First-principles data

compound  space group  measured  theory  result
orthorhombic VNi5Rh2  Pbam  -  r2SCAN  energy above the convex hull 42 meV atom⁻¹; atomization energy per atom 4.99 eV per atom; D(E_F) 0.75 per eV per atom; unrenormalised electronic heat capacity coefficient 14.16 mJ/(mol K²); D_calc 9.78 g/cm³
Ba2Sr6Ca  C2/m  -  r2SCAN  energy above the convex hull 38 meV atom⁻¹; atomization energy per atom 1.85 eV per atom; D(E_F) 0.69 per eV per atom; unrenormalised electronic heat capacity coefficient 14.58 mJ/(mol K²); D_calc 2.71 g/cm³
hexagonal AgIn  P-6m2  -  r2SCAN  energy above the convex hull 71 meV atom⁻¹; atomization energy per atom 2.62 eV per atom; D(E_F) 0.27 per eV per atom; unrenormalised electronic heat capacity coefficient 1.28 mJ/(mol K²); D_calc 8.99 g/cm³
orthorhombic cobalt diphosphide (CoP2)  Pnnm  CoP2 (monoclinic, P21/c): density = 5.08 g/cm³ (300 K)  r2SCAN  energy above the convex hull 36 meV atom⁻¹; atomization energy per atom 4.32 eV per atom; D(E_F) 0.28 per eV per atom; unrenormalised electronic heat capacity coefficient 2.01 mJ/(mol K²); D_calc 5.16 g/cm³
Mn5As4  I4/m  -  r2SCAN  energy above the convex hull 56 meV atom⁻¹; atomization energy per atom 3.45 eV per atom; D(E_F) 0.52 per eV per atom; unrenormalised electronic heat capacity coefficient 11.07 mJ/(mol K²); D_calc 5.90 g/cm³
orthorhombic Ag5Ga4  Immm  -  r2SCAN  energy above the convex hull 59 meV atom⁻¹; atomization energy per atom 2.81 eV per atom; D(E_F) 0.30 per eV per atom; unrenormalised electronic heat capacity coefficient 6.48 mJ/(mol K²); D_calc 8.87 g/cm³
AgNiPtO4  Imma  -  r²SCAN+U  energy above the convex hull 24 meV atom⁻¹; D(E_F) 0.24 per eV per atom; unrenormalised electronic heat capacity coefficient 3.99 mJ/(mol K²); D_calc 8.48 g/cm³; heat of formation with spin-orbit effects included -0.753 eV per atom
orthorhombic Ti5Ga2P2  Cmce  -  r2SCAN  energy above the convex hull 88 meV atom⁻¹; atomization energy per atom 4.85 eV per atom; D(E_F) 0.81 per eV per atom; unrenormalised electronic heat capacity coefficient 17.19 mJ/(mol K²); D_calc 5.26 g/cm³
hexagonal Ti6NiAl2  P-62m  -  r2SCAN  energy above the convex hull 33 meV atom⁻¹; atomization energy per atom 4.75 eV per atom; D(E_F) 0.96 per eV per atom; unrenormalised electronic heat capacity coefficient 20.34 mJ/(mol K²); D_calc 4.57 g/cm³
monoclinic Cu2CoCl5  Cm  -  r²SCAN+U+rVV10  energy above the convex hull 97 meV atom⁻¹; D(E_F) 0.03 per eV per atom; unrenormalised electronic heat capacity coefficient 0.56 mJ/(mol K²); D_calc 3.49 g/cm³
La4BiSb2N2  C2/m  -  r²SCAN+rVV10  energy above the convex hull 89 meV atom⁻¹; atomization energy per atom 5.19 eV per atom; D(E_F) 0.18 per eV per atom; unrenormalised electronic heat capacity coefficient 3.78 mJ/(mol K²); D_calc 6.75 g/cm³; heat of formation with spin-orbit effects included -1.345 eV per atom
tetragonal Rh2InSi  P4/mmm  -  r2SCAN  energy above the convex hull 38 meV atom⁻¹; atomization energy per atom 5.15 eV per atom; D(E_F) 0.28 per eV per atom; unrenormalised electronic heat capacity coefficient 2.68 mJ/(mol K²); D_calc 9.91 g/cm³
tetragonal NbRh2Cu  P4/mmm  -  r2SCAN  energy above the convex hull 0.0 meV atom⁻¹; atomization energy per atom 5.72 eV per atom; D(E_F) 0.22 per eV per atom; unrenormalised electronic heat capacity coefficient 2.04 mJ/(mol K²); D_calc 10.72 g/cm³
monoclinic Ca3Sc2Bi4  C2/m  -  r²SCAN+rVV10  energy above the convex hull 113 meV atom⁻¹; atomization energy per atom 3.66 eV per atom; D(E_F) 0.11 per eV per atom; unrenormalised electronic heat capacity coefficient 2.34 mJ/(mol K²); D_calc 6.31 g/cm³; heat of formation with spin-orbit effects included -0.837 eV per atom
Cu4ZnSn  F-43m  -  r2SCAN  energy above the convex hull 77 meV atom⁻¹; atomization energy per atom 3.36 eV per atom; D(E_F) 0.20 per eV per atom; unrenormalised electronic heat capacity coefficient 2.82 mJ/(mol K²); D_calc 8.82 g/cm³; heat of formation with spin-orbit effects included 0.028 eV per atom
monoclinic Ba4CmIr3O12  C2/m  -  r2SCAN  energy above the convex hull 0.0 meV atom⁻¹; atomization energy per atom 5.55 eV per atom; D(E_F) 0.35 per eV per atom; unrenormalised electronic heat capacity coefficient 0.99 ×10⁻⁴ k_B/K per atom; D_calc 8.71 g/cm³; total moment μ_tot 0.00 μB per formula unit
tetragonal Sc2NiAg  P4/mmm  -  r2SCAN  energy above the convex hull 68 meV atom⁻¹; atomization energy per atom 4.19 eV per atom; D(E_F) 0.74 per eV per atom; unrenormalised electronic heat capacity coefficient 6.96 mJ/(mol K²); D_calc 5.98 g/cm³
monoclinic Y3CoGa  C2/m  -  r2SCAN  energy above the convex hull 93 meV atom⁻¹; atomization energy per atom 4.27 eV per atom; D(E_F) 0.58 per eV per atom; unrenormalised electronic heat capacity coefficient 6.85 mJ/(mol K²); D_calc 5.42 g/cm³
Ti15Si9C  P63mc  -  r2SCAN  energy above the convex hull 0.0 meV atom⁻¹; atomization energy per atom 5.65 eV per atom; D(E_F) 0.58 per eV per atom; unrenormalised electronic heat capacity coefficient 34.2 mJ/(mol K²); D_calc 4.43 g/cm³
cubic Y6Mg23Ga  Fm-3m  -  r2SCAN  energy above the convex hull 0.0 meV atom⁻¹; atomization energy per atom 2.36 eV per atom; D(E_F) 0.48 per eV per atom; unrenormalised electronic heat capacity coefficient 34.2 mJ/(mol K²); D_calc 2.63 g/cm³
orthorhombic Sr2In3Sn3  Pmmm  -  r2SCAN  energy above the convex hull 92 meV atom⁻¹; atomization energy per atom 2.96 eV per atom; D(E_F) 0.45 per eV per atom; unrenormalised electronic heat capacity coefficient 8.56 mJ/(mol K²); D_calc 6.43 g/cm³; heat of formation with spin-orbit effects included -0.390 eV per atom
tetragonal Co4NiIn5  P4/mmm  -  r2SCAN  energy above the convex hull 183 meV atom⁻¹; atomization energy per atom 3.44 eV per atom; D(E_F) 0.50 per eV per atom; unrenormalised electronic heat capacity coefficient 11.8 mJ/(mol K²); D_calc 9.51 g/cm³
tetragonal Rh3AgZn4  P4/mmm  -  r2SCAN  energy above the convex hull 26 meV atom⁻¹; atomization energy per atom 3.51 eV per atom; D(E_F) 0.36 per eV per atom; unrenormalised electronic heat capacity coefficient 6.72 mJ/(mol K²); D_calc 10.18 g/cm³
tetragonal Sc5Co2PtIn2  P4/mbm  -  r2SCAN  energy above the convex hull 114 meV atom⁻¹; atomization energy per atom 4.54 eV per atom; D(E_F) 0.51 per eV per atom; unrenormalised electronic heat capacity coefficient 12.0 mJ/(mol K²); D_calc 6.67 g/cm³; heat of formation with spin-orbit effects included -0.529 eV per atom